Calculated properties

SrZnPF [P4/nmm], Li on Zn's site by DFT-HSE06 -> acceptor ionization energy (0/1−) 0.05 eV, (0/1−) level's depth below the conduction band minimum 1.66 eV